According to r²SCAN, the NiAuF(010) surface [Cmc2_1] (terminated by half a plane of Ni, with Au beneath) has an E_vac − EF of 4.36 eV. According to rMS-RPBEl, a slab model of the (110) surface of AuZn2Ga (around 7 Å in thickness) (remark: doubtful) has an E_vac − EF of 4.31 eV. At the r²SCAN level, the Ce3Ni2B2N3(001) surface [I4/mmm] (N-terminated, with Ce beneath) shows an E_vac − EF of 2.17 eV. At the rMS-RPBEl level, the YPd4Sb2(001) surface [P4_2/mnm] (10.8-Å-thick slab) shows an E_vac − EF of 4.26 eV. At the r²SCAN level, the (011) surface of Co4GaAl3 [Pmmm] (ending in CoAl over CoGa) shows an E_vac − EF of 4.11 eV. At the r²SCAN level, the (11-26) surface of Mo4Ru [R-3m] shows an E_vac − EF of 4.04 eV. According to PBEsol, the chromium gallium carbide MAX phase(10-10) surface has an E_vac − EF of 4.48 eV. At the r²SCAN level, the Co7Al12(001) surface [P-1] (Al-terminated, with Al and Co beneath) shows an E_vac − EF of 4.60 eV. According to r²SCAN, the SrMg2PtAu(101) surface [I4mm] (Sr-terminated, with Mg beneath) has an E_vac − EF of 2.42 eV. According to LDA, a free-standing 2D crystal of HfZrS2Te2 [C2/m] (2 layers thick) has an E_vac − EF of 5.30 eV. According to r²SCAN, the orthorhombic nickel germanide(011) surface [Pnma] (Ge-terminated, with Ni beneath) has an E_vac − EF of 4.75 eV. At the r2SCAN+rVV10 level, the Li2Rh3Sn(10-10) surface [P-3m1] shows an E_vac − EF of 3.73 eV. At the HSE06 level, the (110) surface of CaYAgAl [F-43m] (7.7 Å film) shows an E_vac − EF of 3.48 eV. According to r²SCAN, the Zr2Se3(10-1) surface [C2/m] has an E_vac − EF of 4.01 eV. According to r²SCAN, the Ti6N5(131) surface [C2/m] has an E_vac − EF of 2.88 eV. At the r²SCAN level, the La3Pd4(14-50) surface [R-3] (Pd-terminated, with La beneath) shows an E_vac − EF of 3.01 eV. According to r²SCAN, the (001) surface of La2Rh2CuGe3 [Amm2] (ending in Ge over 2 Rh, Ge and La) has an E_vac − EF of 4.64 eV. At the r²SCAN level, the La5Pt2(001) surface [C2/c] (10.8-Å-thick slab) shows an E_vac − EF of 2.93 eV. At the r²SCAN level, the HfMoP(11-20) surface [P-62m] (terminated by 2 Mo, with 3 P beneath) shows an E_vac − EF of 3.71 eV. According to r2SCAN+rVV10, the (311) surface plane of InTe (indium monotelluride) [Fm-3m] has an E_vac − EF of 4.48 eV. According to r²SCAN, the Zr3Cu4Ge2(11-20) surface [P-62m] (terminated by 2 Cu, with CuGe2 beneath) has an E_vac − EF of 4.55 eV. According to r²SCAN, the Ta5Al3B(11-20) surface [P6_3/mcm] has an E_vac − EF of 4.66 eV. At the r²SCAN level, the (001) surface of Hf4ZrC4 [I4/m] shows an E_vac − EF of 3.52 eV. According to r²SCAN, the ZrRuRhAl(111) surface [F-43m] (Rh-terminated, with Al beneath) has an E_vac − EF of 4.58 eV.